Calculated properties

DFT-r2SCAN gives the Ni₁₅O₁₆ (101̄4) surface (R3̄m) a r2SCAN Ead(COOH) of -0.52 eV, a r2SCAN Ead(HCOO) of -1.27 eV and a r2SCAN adsorption energy difference (COOH minus HCOO) of 0.751 eV.